Computed values

compound & space group & system & method & remark & result \\
\hline
Mn$_{3}$FeCo$_{4}$ intermetallic & P4/mmm & - & r2SCAN & - & mean Bader charge (Mn) 0.47 e; mean Bader charge (Fe) 0.27 e; mean Bader charge (Co) -0.42 e \\
lithium actinium ruthenium oxide LiAc$_{2}$RuO$_{6}$ & P2$_{1}$/c & - & r2SCAN & - & electrons per atom (filled shells, O 2p) 4.8; band centre from the valence band top (filled shells, O 2p) -2.62 eV \\
Fr2KV3F12 & R-3 & - & r2SCAN+U & - & electrons per atom (filled shells, K 3p) 6.0; band centre from the valence band top (filled shells, K 3p) -12.16 eV; electrons per atom (filled shells, V 3d) 2.9; band centre from the valence band top (filled shells, V 3d) -2.41 eV; electrons per atom (filled shells, F 2p) 5.6; band centre from the valence band top (filled shells, F 2p) -4.73 eV \\
Sc$_{6}$ZrSn intermetallic & P4/mmm & - & r2SCAN & - & mean Bader basin volume (Sc) 17.3 Å³; mean Bader basin volume (Zr) 43.1 Å³; mean Bader basin volume (Sn) 41.9 Å³ \\
scheelite-type SmVO$_{4}$ & - & p-type conduction & r2SCAN with spin–orbit coupling & - & highest power factor over relaxation time (300 K) 23 ×10¹⁰ W/(m K² s); highest power factor over relaxation time (600 K) 38 ×10¹⁰ W/(m K² s); highest power factor over relaxation time (900 K) 42 ×10¹⁰ W/(m K² s) \\
NbCuZnAl intermetallic & Pmmm & - & r2SCAN & - & nearest neighbours (Cu–Zn) 2.71 Å; nearest neighbours (Nb–Al) 2.71 Å \\
CaZn8 & I4/mmm & - & r2SCAN & - & volume 16.2 Å³/atom \\
magnesium titanium oxide Mg$_{3}$Ti$_{2}$O$_{7}$ & Cmc2$_{1}$ & - & r2SCAN & - & bulk modulus 170 GPa \\
C$_{13}$H$_{14}$N$_{2}$O & P$\bar{1}$ & - & r2SCAN with spin–orbit coupling & - & valence spin splitting 0.00 meV; valence spin splitting coefficient α 0.00 eV Å; conduction spin splitting 0.00 meV; conduction spin splitting coefficient α 0.00 eV Å \\
BaBiSbO$_{6}$ & P$\bar{3}$1c & vacant O site (VO), atomic chemical potentials pinned by the products of host decomposition & r2SCAN with HSE06 band edges & further charges may be stable & formation energy with Fermi level at valence band top (charge +2) -1.61 eV; formation energy with Fermi level at valence band top (charge +1) -0.04 eV; formation energy with Fermi level at valence band top (charge 0) 1.82 eV \\
strontium molybdenum oxide Sr$_{8}$Mo$_{8}$O$_{23}$ & I4/mmm & double counting: following, bands: r2scan, kelvin: 600 & r2SCAN+DMFT at 600 K & - & magnetic ions' share of the states at the poorer edge of the gap by DMFT, taken as 0 if there is no gap or a wide band sets it 0.00 % \\
CaGeF6 & R-3 & - & a thermal average over PBEsol's bands (fitted to HSE06's, with spin-orbit coupling) & - & holes' conductivity mass on HSE06's bands 40.079 mₑ \\
BaCaMgSbP & Cmc2$_{1}$ & substitutional C on the P site (CP) & r2SCAN+rVV10 with HSE06 band edges & - & zero phonon line (electron capture at charge 0) 0.70 eV; relaxation energy (electron capture at charge 0) 0.32 eV; mean phonon energy (electron capture at charge 0) 23 meV; lower bound on the Huang Rhys factor (electron capture at charge 0) 13.6; classical barrier to nonradiative capture (electron capture at charge 0) 0.12 eV; emission peak if radiative (electron capture at charge 0) 0.38 eV \\
barium aluminum oxide Ba$_{3}$Al$_{4}$O$_{9}$ & P$\bar{1}$ & - & r2SCAN & - & electron Frohlich coupling 2.78; electron polaron binding 138 meV; electron polaron mass 0.81 m_e; hole Frohlich coupling 13.1; mean longitudinal polar phonon 48 meV \\
Sr$_{2}$Cu$_{2}$ZnO$_{2}$Se$_{2}$ & I4/mmm & - & r2SCAN & - & shear modulus 38.5 GPa; Young's modulus 99.7 GPa; Poisson ratio 0.30; density 6.12 g/cm³; hydrostatic bulk modulus 77.4 GPa; universal anisotropy index 0.54 \\
CdSnP$_{2}$(110) (I$\bar{4}$2d)/InGaP$_{2}$(100) (P$\bar{4}$m2) [zincblende (110)] heterointerface & - & - & r2SCAN+rVV10 & not checked against measurements & valence offset (film less substrate) 0.02 eV; conduction offset (film less substrate) -0.53 eV \\